Computed values

DFT-PBEsol run on trigonal IrPt₆Ag₃ (space group P3m1, No. 156) finished: volume of the unit cell = 153.4 Å³, number of formula units Z = 1, volume per atom = 15.34 Å³
BLYP run on Y2O3 (space group P63/mmc) finished: volume of the unit cell = 160.5 Å³, number of formula units Z = 2
HSE06+D3 run on Ba3MgTa2O9 (space group P-3m1) finished: volume of the unit cell (Z = 1) = 198.9 Å³
DFT (r2SCAN) run on ScCu4In (space group F-43m) finished: volume of the unit cell (24 atoms) = 345.1 Å³, volume per atom = 14.38 Å³
DFT (r2SCAN) run on monoclinic KTh₂(AsO₄)₃ (space group C2/c, No. 15) finished: volume of the unit cell = 1049 Å³, number of formula units Z = 4
DFT-PBEsol run on hcp La (space group P63/mmc) finished: volume of the unit cell (2 atoms) = 68.96 Å³
PET-OMat-S (machine-learned potential) run on rutile CoF₂ (remark: not the ground state) finished: volume of the unit cell = 72.68 Å³, number of formula units Z = 2
DFT (LDA) run on hexagonal Mo₃InS₃ (space group P6₃/m, No. 176) finished: volume of the unit cell (Z = 2) = 258.4 Å³
DFT (LDA) run on zincblende SiGe (remark: doubtful) finished: volume of the unit cell = 165.9 Å³, number of formula units Z = 4
r²SCAN+D4 run on CIN (space group R3m) finished: volume of the unit cell (hexagonal axes) = 230.5 Å³, number of formula units Z = 3
PET-MAD-S 1.6 (machine-learned potential) run on orthorhombic TiWO₅ (space group Pmn2₁, No. 31) finished: volume of the unit cell (14 atoms) = 183.2 Å³
r²SCAN+rVV10 run on BaPdTe2 (space group Cmcm) finished: volume of the unit cell (16 atoms) = 538.4 Å³, volume per atom = 33.65 Å³